| formula | space group | method | volume [Å³/atom] |
|---|---|---|---|
| BeCdGeSO3 | P1, No. 1 | SCAN0 | 14.0 |
| NiGaO3 | P63/mmc, No. 194 | PBEsol | 9.9 |
| Ti5VAl2C4 | P3m1 | SevenNet-l3i5 (machine-learned potential) | 12.5 |
| Zr2Ir | I4/mcm, No. 140 | PBEsol | 19.7 |